DFT results

With r2SCAN+rVV10, we obtain for Ga₂MgSiN₄ (I4̄2m) a lattice thermal conductivity along the a axis at room temperature from the Boltzmann transport equation with r2SCAN of 92.05 W m⁻¹ K⁻¹, a κph(300 K) parallel to b from the Peierls–Boltzmann equation at the r²SCAN level of 92.05 W m⁻¹ K⁻¹, a c-axis κ_lat at room temperature from first-principles Boltzmann transport (r²SCAN) of 83.22 W m⁻¹ K⁻¹, a MFP below which phonons contribute 50% of κ_lat at room temperature (r²SCAN, BTE) of 304.5 nm, an average LTC at room temperature excluding isotope scattering, from r2SCAN Boltzmann transport calculations of 95.44 W m⁻¹ K⁻¹ and a relative weight of four-phonon processes in the scattering of heat-conducting phonons at room temperature (r2SCAN Boltzmann transport) of 2.0 %. Calculations on ScCuS₂ (P3m1) with DFT-r2SCAN yield a lattice thermal conductivity along the a axis at room temperature from the Boltzmann transport equation with r2SCAN of 4.83 W m⁻¹ K⁻¹, a κph(300 K) parallel to b from the Peierls–Boltzmann equation at the r²SCAN level of 4.83 W m⁻¹ K⁻¹, a c-axis κ_lat at room temperature from first-principles Boltzmann transport (r²SCAN) of 3.60 W m⁻¹ K⁻¹, a MFP below which phonons contribute 50% of κ_lat at room temperature (r²SCAN, BTE) of 64.2 nm, an average LTC at room temperature excluding isotope scattering, from r2SCAN Boltzmann transport calculations of 4.43 W m⁻¹ K⁻¹ and a relative weight of four-phonon processes in the scattering of heat-conducting phonons at room temperature (r2SCAN Boltzmann transport) of 11.0 %.